Simulation summary

At the r²SCAN level, trigonal GaAl3B2P6 in P3m1 shows a conventional cell volume of 210.2 Å³, a number of atoms in the cell of 12 and a volume per atom of 17.51 Å³.